cubic dilithium oxide (Fm-3m), Li-site Zn, in the growth limit that most favours this defect by r2SCAN with HSE06 band edges -> formation energy with Fermi level in mid gap 1.13 eV
monoclinic WBa2O3F4 (Cc), F self-interstitial, in the growth limit that most favours this defect by r2SCAN with HSE06 band edges -> formation energy with Fermi level in mid gap 1.83 eV
Ba3Si4P6 (P21/m), P vacancy, site 4f at 0.29 0.0 0.18, in the growth that favours it most by r2SCAN with HSE06 band edges -> formation energy with Fermi level in mid gap 1.17 eV
tetragonal ordered In0.5Al0.5P (P-4m2), P vacancy, in the growth limit that most favours this defect by r2SCAN with HSE06 band edges -> formation energy with Fermi level in mid gap 2.48 eV